Simulation summary

At the r²SCAN + spin-orbit coupling level, Fe3Pd2Pt2 (space group C2/m) shows a magnetic hardness parameter of 1.37, a bound on the energy product of 323 kJ/m³ and a spin magnetisation of 1.27 T.